DFT results

| Crystal | Space group | Method | Result |
|---|---|---|---|
| ReSSe | F-43m | WC | unit-cell volume (48 atoms) 889.8 Å³; volume per atom 18.54 Å³ |
| triclinic CsAgCoF₆ (cesium silver cobalt fluoride) | #2 | r²SCAN+U | unit-cell volume 292.5 Å³; number of formula units Z 2; volume per atom 16.25 Å³ |
| monoclinic HfNb₂C₂ (hafnium niobium carbide) | #12 | PET-OMAD-S (machine-learned potential) | unit-cell volume (10 atoms) 135.6 Å³ |
| La2GeI2 | C2/m | DFT (LDA) | unit-cell volume 354.5 Å³; number of atoms in the cell 10 |